DFT results

C$_{7}$H$_{7}$CuINO (space group P2$_{1}$2$_{1}$2$_{1}$, orthorhombic) was studied in HSE06, where its calculated lowest direct bandgap equals 1.49 eV, its calculated band gap including spin-orbit coupling equals 1.43 eV and its calculated smallest direct gap including spin–orbit coupling (SOC) equals 1.43 eV.
Within HSE06, Cs$_{2}$SnAs$_{2}$O$_{6}$ (space group P$\bar{3}$m1, trigonal) is found to have a calculated lowest direct bandgap of 4.27 eV, a calculated band gap including spin-orbit coupling of 3.70 eV and a calculated smallest direct gap including spin–orbit coupling (SOC) of 4.27 eV.
Within r²SCAN, K$_{2}$Cd(SeO$_{4}$)$_{2}$·2H$_{2}$O (space group P$\bar{1}$, triclinic) is found to have a calculated lowest direct bandgap of 4.08 eV.
In$_{2}$Te$_{3}$ (space group Imm2, orthorhombic) (structure relaxed with r2SCAN+rVV10) was studied in B3LYP, where its calculated lowest direct bandgap equals 1.26 eV. When In2Te3 (F-43m) is measured, the smallest direct gap is 1.14 eV (298 K).
Rb$_{2}$NaCeF$_{8}$ (space group I$\bar{4}$m2, tetragonal) was studied in r²SCAN, where its calculated lowest direct bandgap equals 0.07 eV.
RbScO$_{2}$ (space group R$\bar{3}$m, rhombohedral) was studied in r²SCAN, where its calculated lowest direct bandgap equals 4.21 eV.
Within HSE06, RaTlBi (space group P3m1, trigonal) is found to have a calculated lowest direct bandgap of 1.00 eV, a calculated band gap including spin-orbit coupling of 0.19 eV and a calculated smallest direct gap including spin–orbit coupling (SOC) of 0.28 eV.
Ca$_{2}$BeSi$_{2}$O$_{7}$ (space group P$\bar{4}$2$_{1}$m, tetragonal) was studied in HSE06, where its calculated lowest direct bandgap equals 7.16 eV and its calculated band gap including spin-orbit coupling equals 6.89 eV.